Crystal, Space group, Theory, Conventional cell volume (6 atoms) [Å³], Volume per atom [Å³]
tetragonal YScTa, I4mm, r²SCAN, 145.2, 24.20